{"formula": "Ba2CaAs2", "sg": "Ibam", "xc": "HSE06", "volume of the unit cell [Å³]": 716.4, "number of formula units Z": 4}
{"formula": "Fe₉ZnGe₂", "sg": "P-3m1, trigonal", "xc": "r2SCAN", "conventional cell volume (12 atoms) [Å³]": 144.2, "volume per atom [Å³]": 12.02}
{"formula": "La₂MnCoGe₂", "sg": "P-4m2, tetragonal", "xc": "SevenNet-l3i5 (machine-learned potential)", "volume of the conventional unit cell [Å³]": 127.2, "number of atoms in the cell": 6}
{"formula": "MnS₂", "sg": "P-3m1, trigonal", "xc": "r2SCAN+rVV10", "unit cell volume (Z = 1) [Å³]": 54.69}
{"formula": "ZnAlAsSe", "sg": "Pmn2₁, orthorhombic", "xc": "HSE06", "unit-cell volume [Å³]": 184.2, "number of formula units Z": 2}
{"formula": "CaTiN₂", "sg": "R-3m, rhombohedral", "xc": "r2SCAN", "cell volume (hexagonal axes, 12 atoms) [Å³]": 139.1, "volume per atom [Å³]": 11.59}
{"formula": "delta′-Ti₂N", "xc": "BEEF-vdW", "volume of the conventional unit cell [Å³]": 152.8, "number of atoms in the cell": 12}
{"formula": "ScInAlN₃", "sg": "C2/m, monoclinic", "xc": "PET-OMAD-S (machine-learned potential)", "unit cell volume (Z = 4) [Å³]": 257.7, "volume per atom [Å³]": 10.74}
{"formula": "LiCu₃", "sg": "Pm-3m, cubic", "xc": "mBEEF", "unit-cell volume [Å³]": 45.74, "number of atoms in the cell": 4}
{"formula": "Rh₂Te", "sg": "I4/mmm, tetragonal", "xc": "r2SCAN", "conventional cell volume (Z = 2) [Å³]": 110.8}
{"formula": "Cu2HgSnTe4", "sg": "I-42m", "xc": "r2SCAN", "unit-cell volume (Z = 2) [Å³]": 484.6}
{"formula": "Cd₃SSe₂", "sg": "Immm, orthorhombic", "xc": "PBE", "volume of the conventional unit cell [Å³]": 271.8, "number of atoms in the cell": 12}
{"formula": "CrFe₂B₃", "sg": "Amm2, orthorhombic", "xc": "PBEsol", "unit-cell volume [Å³]": 190.9, "number of atoms in the cell": 24, "volume per atom [Å³]": 7.955}
{"formula": "HfPdAgAl", "sg": "F-43m, cubic", "xc": "LDA", "unit cell volume [Å³]": 259.0, "number of formula units Z": 4}
{"formula": "CdTa₂N₄", "sg": "Fd-3m, cubic", "xc": "r2SCAN", "cell volume (56 atoms) [Å³]": 716.2}
{"formula": "CaPt₃B", "sg": "P4mm, tetragonal", "xc": "TM", "cell volume (5 atoms) [Å³]": 77.32}